[r²SCAN] AlIrTi6 [Amm2]: ⟨q_Bader⟩(Ti) = 0.67 e, ⟨q_Bader⟩(Ir) = -2.95 e, ⟨q_Bader⟩(Al) = -1.09 e